Simulation summary

PBEsol predicts that tetragonal SmMoRuSi₂ in I4̄m2 has a ρ of 7.78 g cm⁻³, a formation energy ΔE_cp relative to the most competing phases of 167 meV atom⁻¹ and a DOS(E_F) of 1.13 per eV per atom.
r2SCAN gives orthorhombic ZnGeN₂ in Pca2₁ a ρ of 6.05 g cm⁻³, a formation energy ΔE_cp relative to the most competing phases of -227 meV atom⁻¹ and an E_coh of 4.04 eV atom⁻¹.
r2SCAN+rVV10 gives tetragonal Hg₅In₂Se₈ in I4̄m2 a ρ of 7.23 g cm⁻³, a formation energy ΔE_cp relative to the most competing phases of 9 meV atom⁻¹ and an E_coh of 2.42 eV atom⁻¹. Experiment gives Hg5In2Se8 (cubic) a density of 7.3918 g/cm³ (from X-ray lattice parameters).
r2SCAN predicts that orthorhombic Ag₂SiSTe₂ in Cmc2₁ has a ρ of 5.459 g cm⁻³, a mean nearest-neighbour distance of 2.419 Å, a lattice parameter along the a axis of 13.15 Å, a cell length b of 7.383 Å, a lattice parameter c of 6.655 Å and an average Si-site bond length (4 nearest neighbors) of 2.366 Å.
r2SCAN predicts that orthorhombic Mg₂In₂O₅ in Pbam has a ρ of 6.01 g cm⁻³, a formation energy ΔE_cp relative to the most competing phases of 89 meV atom⁻¹ and an E_coh of 4.75 eV atom⁻¹.
r2SCAN+rVV10 gives monoclinic W₂As₄Te₃Se in Pm a ρ of 7.53 g cm⁻³, a formation energy ΔE_cp relative to the most competing phases of 31 meV atom⁻¹ and an E_coh of 4.04 eV atom⁻¹.
r2SCAN predicts that trigonal MgNi₂O₃ in P3̄m1 has a ρ of 5.76 g cm⁻³, a formation energy ΔE_cp relative to the most competing phases of 20 meV atom⁻¹ and an E_coh of 5.02 eV atom⁻¹.
r2SCAN predicts that rhombohedral Sr₃ZnO₄ in R3̄c has a ρ of 5.21 g cm⁻³, a formation energy ΔE_cp relative to the most competing phases of 61 meV atom⁻¹ and an E_coh of 4.87 eV atom⁻¹.
r2SCAN+rVV10 predicts that trigonal TiV₂Se₄S₂ in P3m1 has a ρ of 4.71 g cm⁻³.
r2SCAN gives orthorhombic K₂CuP in Cmcm a ρ of 2.76 g cm⁻³, a formation energy ΔE_cp relative to the most competing phases of -28 meV atom⁻¹ and an E_coh of 2.68 eV atom⁻¹.
r2SCAN gives tetragonal LuPt₂Cu in P4/mmm a ρ of 16.25 g cm⁻³, a formation energy ΔE_cp relative to the most competing phases of -17 meV atom⁻¹, an E_coh of 5.83 eV atom⁻¹ and a DOS(E_F) of 0.14 per eV per atom.
r2SCAN predicts that cubic LiHfPd₂ in Fm3̄m has a ρ of 10.35 g cm⁻³, a mean nearest-neighbour distance of 2.748 Å, a lattice parameter along the a axis of 6.346 Å and an average Li-site bond length (8 nearest neighbors) of 2.748 Å.
rev-vdW-DF2 gives tetragonal Pd₅InSe₂ in I4/mmm a ρ of 9.12 g cm⁻³, a formation energy ΔE_cp relative to the most competing phases of 6 meV atom⁻¹ and a DOS(E_F) of 0.49 per eV per atom.
r2SCAN predicts that orthorhombic TiNb₂Al in Ama2 has a ρ of 6.30 g cm⁻³, a formation energy ΔE_cp relative to the most competing phases of 49 meV atom⁻¹, an E_coh of 5.52 eV atom⁻¹ and a DOS(E_F) of 1.20 per eV per atom.
r2SCAN+rVV10 predicts that half-Heusler MgNiSb has a ρ of 6.26 g cm⁻³, a formation energy ΔE_cp relative to the most competing phases of -49 meV atom⁻¹, an E_coh of 3.61 eV atom⁻¹ and a DOS(E_F) of 0.47 per eV per atom.
r2SCAN gives rhombohedral Cs₇(CN)Br₆ in R3 a ρ of 4.22 g cm⁻³, a formation energy ΔE_cp relative to the most competing phases of 22 meV atom⁻¹ and an E_coh of 3.37 eV atom⁻¹.
r2SCAN gives MgSi2 in P4332 a ρ of 2.31 g cm⁻³, a formation energy ΔE_cp relative to the most competing phases of 343 meV atom⁻¹, an E_coh of 3.44 eV atom⁻¹ and a DOS(E_F) of 0.34 per eV per atom.
r2SCAN predicts that orthorhombic Nb₆WAl in Cmmm has a ρ of 9.155 g cm⁻³, a mean nearest-neighbour distance of 2.802 Å, a lattice parameter along the a axis of 6.602 Å, a cell length b of 9.215 Å, a lattice parameter c of 4.581 Å and an average W-site bond length (8 nearest neighbors) of 2.797 Å.
r2SCAN+U predicts that trigonal Li₂BaMnV₂O₈ in P3̄ has a ρ of 4.15 g cm⁻³ and a formation energy ΔE_cp relative to the most competing phases of -2 meV atom⁻¹.
r2SCAN gives CaAg4In2 in R-3m (remark: elastically unstable) a ρ of 7.60 g cm⁻³.
r2SCAN+rVV10 gives amorphous Ta58Bi19Ti16Ba7 oxide (remark: a learned potential made the glass) a mass density of 7.30 g cm⁻³.
r2SCAN gives a disordered solid solution of SrAs₁.₅Ru₀.₅O₆ in P3̄1m a ρ of 4.99 g cm⁻³ and a relative volume deviation from Vegard's law of 0.2 %.
r2SCAN predicts that Pt2Ga3 in P-3m1 has a ρ of 12.15 g cm⁻³, a formation energy ΔE_cp relative to the most competing phases of 19 meV atom⁻¹, an E_coh of 4.61 eV atom⁻¹ and a DOS(E_F) of 0.24 per eV per atom.
r2SCAN+rVV10 gives a-(SiO₂)₀.₆₄₈(ZnO)₀.₂₅₃(Y₂O₃)₀.₀₆(Na₂O)₀.₀₃₈ (remark: a learned potential made the glass) a mass density of 3.181 g cm⁻³, a Young's modulus E of 68.444 GPa, an average number of nearest neighbors per cation of 4.377, a mean nearest-neighbour bond distance of 1.887 Å and an energy of formation of -2.786 eV atom⁻¹.